DFT results

[HSE06 hybrid DFT] silver aluminium selenide (space group P3m1): volume of the unit cell = 85.74 Å³, number of formula units Z = 1